{"compound": "cubic SrF2(111)/ML MoS2 interface", "method": "r²SCAN+rVV10", "remark": "this method missed its lab check", "out-of-plane static ε_r of the film": 6.39}